DFT results

Task: estimate the r2SCAN meta-GGA result for Ba$_4$Ta$_2$WO$_{12}$ (R3m, #160).
Answer: volume per atom 14 Å³/atom

Q: What does r2SCAN meta-GGA give for Ba4Rh3ZrO12 (R-3m)?
A: The density of states at the Fermi energy is 0.34 per eV per atom.

Q: What does r2SCAN meta-GGA give for ordered Ba$_2$Sn$_{0.5}$Ge$_{0.5}$ (C2/c, #15)?
A: The mean Ba Bader volume is 39.1 Å^3, the mean Sn Bader volume is 69.8 Å^3 and the mean Ge Bader volume is 44.0 Å^3.

Q: What does r2SCAN meta-GGA give for arsenic substituting for phosphorus (site 1 of 3) in W$_2$P$_3$ (C2/m, #12) (1/18 substitution)?
A: The near-Fermi-level density of states (DOS, window half-width ≈ 0.4 eV) is 0.328 states/eV per atom.

Q: What does r2SCAN+U give for a (010) slab of fayalite (Fe$_2$SiO$_4$) (on: cation) (remark: with the NH3 split)?
A: The cation-site NH$_3$ adsorption energy is -1.54 eV.

Q: What does r2SCAN+U give for SrMnSbO$_6$ (P312, #149)?
A: The density of states at the Fermi level with spin-orbit coupling is 0.51 per eV per atom.

Q: What does r2SCAN + SOC give for YbI2 (P-3m1) (remark: The undoped crystal's own electrons and holes change the coefficient by 10 μV/K or more up to 10¹⁹ per cm³ at 300 K, up to 10²¹ at 600 K and up to 10²¹ at 900 K, and the second set's often at heavier doping and lower temperature too. Those values, of which some even have their sign reversed, hang on the gap, and on giving electrons and holes the same relaxation time. r2SCAN usually makes a gap too narrow. HSE06 gives these bands a gap of 2.43 eV; The holes are so heavy that they may hop rather than move in bands, which the calculation assumes)?
A: The σ/τ at zero doping and T = 300 K is 0.023 ×10¹⁸ per Ω m s, the σ/τ at zero doping and T = 600 K is 2.2 ×10¹⁸ per Ω m s and the σ/τ at zero doping and T = 900 K is 11 ×10¹⁸ per Ω m s.

Q: What does r2SCAN+rVV10 with HSE06 band edges give for the Sr$_2$TiO$_4$(001)/Bi$_2$O$_3$(10$\bar{1}$) heterojunction?
A: The ΔE$_v$ (Sr$_2$TiO$_4$ relative to Bi$_2$O$_3$) is -0.83 eV.

Q: What does r2SCAN+rVV10 give for Rh$_2$Pt$_7$ (P$\bar{3}$1m, #162)?
A: The density is 19.48 g cm⁻³, the energy above the lowest-energy combination of other phases is 11 meV/atom, the cohesive energy E$_c$ is 6.07 eV per atom and the D(E$_F$) is 1.22 per eV per atom.

Task: estimate the r2SCAN meta-GGA result for La$_4$MgNi (F$\bar{4}$3m, #216).
Answer: ΔH$_f$ -0.2 eV per atom

Q: What does the study of doping limits (r2SCAN, against HSE06's band edges) give for CaPtO$_3$ (Cmcm, #63)?
A: The n-type doping limit (E$_{CBM}$ − E$_F$) is 0.514 eV and the p-type pinning energy relative to the VBM is -0.78 eV.

Q: What does HSE06 + SOC give for the MgTe/CdSe$_{0.125}$Te$_{0.875}$ heterojunction grown on MgTe(001)?
A: The ΔE$_c$ (CdSe$_{0.125}$Te$_{0.875}$ relative to MgTe) is -1.184 eV, the ΔE$_v$ (MgTe relative to CdSe$_{0.125}$Te$_{0.875}$) is -0.650 eV, the computed band gap E$_g$ of MgTe is 3.003 eV and the computed band gap E$_g$ of CdSe$_{0.125}$Te$_{0.875}$ is 1.168 eV.

Q: What does PET-OMat-S (machine-learned potential) give for Au4Ag2Sn3 (C2/m)?
A: The volume per atom is 21 Å³/atom.

Q: What does r2SCAN+rVV10 give for Fm-3m Pt(100) on Pm-3m NbIr3(100), fit 2?
A: The ideal work of separation is 7.05 J/m2, the shortest interatomic distance across the interface is 2.74 Å and the work function of Pt minus that of NbIr$_3$ is 0.730 eV.

Task: estimate the r2SCAN with HSE06 band edges result for magnesium substituting for aluminum in defect chalcopyrite HgAl$_2$Se$_4$ (Wyckoff 2c, x = 0, y = 0.5, z = 0.25).
Answer: number of singly occupied orbitals in the +3 charge state 0.00, number of singly occupied orbitals in the 0 charge state 1 and number of singly occupied orbitals in the -1 charge state 0.00

Q: What does r2SCAN+rVV10 give for Ag$_2$InGeSe$_4$ (Pmn2$_1$, #31)?
A: The volume per atom is 27 Å³/atom.

Task: estimate the r2SCAN shifted to the HSE06 gap result for Ba$_9$Ge$_4$O (I4/m, #87).
Answer: computed blueshift of the absorption onset from the bandgap 0.16 eV, photon energy hν at the 10 per micron onset of direct absorption 0.91 eV, α$_{dir}$(589 nm) 47 per μm and ideal solar cell efficiency η (thickness L = 0.5 μm, direct absorption) 10.5 %

Q: What does r2SCAN + SOC give for positive charge carriers (holes) in Y$_2$ZnO$_4$ (C2/m, #12)?
A: The Seebeck coefficient at 900 K and a carrier concentration of 1e+18 cm⁻³ is 760 μV/K, the Seebeck coefficient at 900 K and a carrier concentration of 1e+19 cm⁻³ is 562 μV/K, the Seebeck coefficient at 900 K and a carrier concentration of 1e+20 cm⁻³ is 366 μV/K and the Seebeck coefficient at 900 K and a carrier concentration of 1e+21 cm⁻³ is 185 μV/K.

Task: estimate the r2SCAN+rVV10 result for R-3m Ca2PI(10-14) on Im-3 IrSb3(110).
Answer: shortest interatomic distance across the interface 2.24 Å

Task: estimate the r2SCAN meta-GGA result for La4Ir2S (C2/m).
Answer: S 3p PDOS per atom integrated over occupied states 4.7 and occupied S 3p band center relative to the Fermi level -4.02 eV

Task: estimate the r2SCAN meta-GGA result for Na$_3$NpO$_4$ (Fmmm, #69) (remark: without LO-TO splitting).
Answer: highest phonon wavenumber at q = 0 (without LO–TO splitting) 620 cm-1

Task: estimate the r2SCAN meta-GGA result for TaCoIrAl (F$\bar{4}$3m, #216).
Answer: Curie point T$_c$ 161 K, mean-field ordering temperature 196 K, Weiss constant θ 196 K, total magnon bandwidth W$_{mag}$ 85 meV, spin-wave stiffness coefficient 206 meV Å² and exchange stiffness 2.9 pJ/m

Task: estimate the r2SCAN meta-GGA result for Sr2CoAsN (P4/mmm).
Answer: ħω_p (intraband, unscreened) 2.93 eV, lowest bare plasma energy over all polarisations 1.88 eV, energy of the lowest-lying plasmon 9.91 eV, percentage of solar radiation absorbed by an opaque slab 64 %, visible light transmission (VLT) through a 10 nm film 46 % and width of the hyperbolic region 0.34 eV

Q: What does DFT (PBEsol) give for SnAs$_2$O$_6$F$_2$ (P$\bar{3}$m1, #164)?
A: The electron effective mass is 0.42 mₑ.